{"formula": "CsNaMnH6", "sg": "F-43m", "xc": "rSCAN", "remark": "another spin order may be lower", "magnetic moment [μB per formula unit]": 3.00}
{"formula": "ThZrP2", "sg": "R-3m", "xc": "DFT-r2SCAN", "magnetic moment per formula unit [μB]": 0.00}
{"formula": "CrMn4Co3", "sg": "P4/mmm", "xc": "DFT-r2SCAN", "magnetic moment [μB/formula unit]": 13.10}
{"formula": "TbCo2B2", "sg": "I4/mmm", "xc": "DFT-PBEsol", "remark": "not the ground state", "magnetic moment [μB per formula unit]": 6.04}
{"formula": "Mo3Ru3Co2", "sg": "Pmm2", "xc": "DFT-PBEsol", "remark": "another spin order may be lower", "magnetic moment [μB/formula unit]": 1.17}
{"formula": "CdZn3Te4", "sg": "P-43m", "xc": "HSE06+D3", "magnetic moment [μB/formula unit]": 0.00}
{"formula": "MnRuZn2", "sg": "I4/mmm", "xc": "DFT-r2SCAN", "total magnetic moment [μB per formula unit]": 4.54}
{"formula": "Hf2Ir2CoNiGa2", "sg": "P-4m2", "xc": "TM", "remark": "another spin order may be lower", "magnetic moment [μB per formula unit]": 1.30}
{"formula": "Cu12Sb4S13", "sg": "I-43m", "xc": "AM05", "net magnetic moment [μB per formula unit]": 0.00}
{"formula": "Cd2PtPuO6", "sg": "C2/m", "xc": "DFT-r2SCAN", "net magnetic moment [μB per formula unit]": 0.00}
{"formula": "FeB-type HfSi", "xc": "DFT-r2SCAN", "total spin moment [μB/formula unit]": 0.00}
{"formula": "Cu2AgIn3", "sg": "P6/mmm", "xc": "DFT-r2SCAN", "net magnetic moment per f.u. [μB]": 0.00}
{"formula": "Ni3Co2Cu", "sg": "P-3m1", "xc": "MS1", "net magnetic moment [μB per formula unit]": 5.66}
{"formula": "Y24Al7MoO48", "sg": "P1", "xc": "DFT-r2SCAN", "remark": "the magnetic order is undecided", "magnetic moment [μB per formula unit]": 3.00}
{"formula": "CuCoAuSe3", "sg": "C2/m", "xc": "r2SCAN+rVV10", "magnetic moment [μB/formula unit]": 0.00}
{"formula": "IrPdO4", "sg": "Cmmm", "xc": "vdW-DF", "remark": "another spin order may be lower", "magnetic moment per formula unit [μB]": 0.80}
{"formula": "Ti3VO6", "sg": "R3", "xc": "DFT (LDA)", "net magnetic moment [μB per formula unit]": 1.14}
{"formula": "Li3La4CuO4Te4", "sg": "P-42m", "xc": "DFT-r2SCAN", "total magnetic moment [μB per formula unit]": 0.00}
{"formula": "SrRuFeO6", "sg": "P312", "xc": "DFT-HSE06", "remark": "other calculations of this phase find no net moment", "total magnetic moment [μB/formula unit]": 6.00}
{"formula": "Ca16Ti15TeO48", "sg": "P1", "xc": "r2SCANh", "magnetic moment [μB per formula unit]": 0.00}
{"formula": "CaZrIr4", "sg": "F-43m", "xc": "DFT-PBE", "total spin moment per formula unit [μB]": 0.00}
{"formula": "Ti3WAlCo", "sg": "Amm2", "xc": "DFT-PBEsol", "magnetic moment per formula unit [μB]": 0.21}
{"formula": "Zr4Pd4Sn3Sb", "sg": "P-43m", "xc": "DFT-r2SCAN", "net magnetic moment [μB per formula unit]": 0.00}
{"formula": "BeHfO3", "sg": "R-3c", "xc": "PBE0", "net moment per formula unit [μB]": 0.00}